DFT results

compound, space group, functional, result
NbNiCd, "F-43m, cubic", r²SCAN, D_calc 8.320 g/cm3; average nearest-neighbor distance 2.577 Å; lattice parameter along the a axis 5.951 Å; ⟨d⟩ from the Cd site to its 4 NNs 2.577 Å
Sr3Ca3Zn2, Pmm2, r²SCAN, D_calc 2.838 g/cm3; average nearest-neighbor distance 3.409 Å; lattice parameter along the a axis 5.459 Å; lattice constant b 10.96 Å; lattice parameter c 10.05 Å
SrNi2O6, "P-31m, trigonal", r²SCAN, D_calc 4.540 g/cm3; average nearest-neighbor distance 1.906 Å; lattice parameter along the a axis 4.803 Å; lattice parameter c 5.510 Å; ⟨d⟩ from the Ni site to its 6 NNs 1.832 Å
Mg3Se2Te, "P3m1, trigonal", HSE, D_calc 3.471 g/cm3; average nearest-neighbor distance 2.606 Å; lattice parameter along the a axis 4.319 Å; lattice parameter c 10.61 Å; ⟨d⟩ from the Mg site to its 4 NNs 2.651 Å